First-principles data

We ran r2SCAN+U on Co1 Ge7 Ni8 O48 Te8 [P312] and found that its unit cell volume (Z = 1) is 759.6 Å³.

We ran EAM (force field) on Co3 W1 [I4/mmm] (remark: doubtful: it relaxed to a cell whose proportions differ from the given one's by over 8%) and found that its unit cell volume is 97.90 Å³, its number of formula units Z is 2 and its volume per atom is 12.24 Å³.

When Br4 Cl1 Cs2 Hf1 I1 [I4mm] is calculated with r²SCAN, the unit cell volume (Z = 2) is 682.2 Å³.

When O7 Ta1 Y3 [Cmcm] is calculated with HSE, the unit cell volume (Z = 4) is 576.7 Å³ and the volume per atom is 13.11 Å³.

When Co3 Cu1 V1 [R$\bar{3}$m] is calculated with r²SCAN, the unit cell volume (hexagonal axes) is 1324 Å³ and the number of formula units Z is 24.

We ran LDA on Hf3 N4 Ti1 [Pm$\bar{3}$m] and found that its unit cell volume is 85.79 Å³ and its number of formula units Z is 1.

We ran r²SCAN on B1 Li1 Mg1 N2 [I$\bar{4}$m2] and found that its unit cell volume (Z = 2) is 125.9 Å³.

We ran GGA-PBEsol on As1 Te1 [Fm$\bar{3}$m] and found that its unit cell volume is 199.8 Å³ and its number of atoms in the cell is 8.

When ceria (CeO$_2$) is calculated with r2SCAN+D4, the unit cell volume (12 atoms) is 159.8 Å³.

We ran GGA-PBEsol on Ca2 O8 V3 [C2/m] (remark: doubtful) and found that its unit cell volume (Z = 2) is 300.0 Å³.

When Nb1 Ta1 Ti1 [Fmm2] is calculated with r²SCAN, the unit cell volume is 213.2 Å³ and the number of formula units Z is 4.

We ran rev-vdW-DF2 on Mo1 Se1 Te1 [Pm] and found that its unit cell volume is 280.3 Å³ and its number of atoms in the cell is 12.

We ran SevenNet-l3i5 (machine-learned potential) on Sr2ZrMnO6 [P4/mmm] (remark: not the ground state) and found that its unit cell volume is 134.3 Å³ and its number of formula units Z is 1.

We ran GGA-PBEsol on ScTaCO [P-6m2] and found that its unit cell volume (8 atoms) is 90.52 Å³.

We ran PET-OMat-S (machine-learned potential) on rock-salt PbTe [Fm-3m] and found that its unit cell volume (Z = 4) is 283.9 Å³ and its volume per atom is 35.49 Å³.

We ran MACE-MPA-0 (machine-learned potential) on Bi1 O6 Sc1 Sr2 [R$\bar{3}$] and found that its unit cell volume (hexagonal axes) is 430.3 Å³ and its number of atoms in the cell is 30.

When Cu1 Rh1 Ti1 [I4mm] is calculated with PET-OMat-S (machine-learned potential), the unit cell volume is 84.49 Å³ and the number of formula units Z is 2.

We ran rev-vdW-DF2 on A15 Ti$_3$Au and found that its unit cell volume (8 atoms) is 130.2 Å³.

We ran MACE-MPA-0+D3(BJ) (machine-learned potential) on Al2 N5 P1 Si2 Sr2 [P1] and found that its unit cell volume is 163.9 Å³, its number of atoms in the cell is 12 and its volume per atom is 13.65 Å³.

When Cd1 Mn1 Se3 Zn1 [Imm2] is calculated with PET-OMat-S (machine-learned potential) (remark: not the ground state), the unit cell volume is 315.5 Å³ and the number of atoms in the cell is 12.

When Ni2 Pd1 Pt1 Si2 [P4mm] is calculated with rMS-RPBEl, the unit cell volume is 75.36 Å³, the number of atoms in the cell is 6 and the volume per atom is 12.56 Å³.

When Co2Ni4Rh3 [P-1] is calculated with r²SCAN, the unit cell volume (Z = 2) is 214.0 Å³ and the volume per atom is 11.89 Å³.

We ran LDA on ordered Cd$_{0.25}$Hg$_{0.25}$Zn$_{0.5}$Se [Pm] and found that its unit cell volume is 194.8 Å³ and its number of atoms in the cell is 8.

When Ba4 Po1 Te3 [Pm$\bar{3}$m] is calculated with HSE, the unit cell volume (8 atoms) is 354.7 Å³.

When Mg2 O8 Te1 U1 [Cmmm] is calculated with r²SCAN, the unit cell volume is 283.4 Å³ and the number of formula units Z is 2.

We ran r2SCAN+D3(BJ) on ordered MoSSe$_{0.25}$Te$_{0.75}$ [Pm] and found that its unit cell volume (12 atoms) is 257.4 Å³.

When Sn3Ge2Si [Imm2] is calculated with GFN1-xTB (tight binding), the unit cell volume is 333.3 Å³, the number of atoms in the cell is 12 and the volume per atom is 27.77 Å³.

When Br1 Ca3 Cl2 Sb1 [P4/mmm] is calculated with r2SCANh, the unit cell volume (7 atoms) is 217.0 Å³ and the volume per atom is 31.01 Å³.

We ran GGA-PBE on ilmenite-type ZnSnO3 [R-3] and found that its unit cell volume (hexagonal axes) is 362.2 Å³ and its number of atoms in the cell is 30.

When SbCo2GaO6 [R3] is calculated with PBE+U, the unit cell volume (hexagonal axes) is 325.8 Å³ and the number of atoms in the cell is 30.

We ran r²SCAN on As1 Bi2 Cs3 F18 [P$\bar{3}$] and found that its unit cell volume is 431.4 Å³, its number of formula units Z is 1 and its volume per atom is 17.98 Å³.

When La6Ru3Ag [P21/m] is calculated with r²SCAN, the unit cell volume (20 atoms) is 584.0 Å³.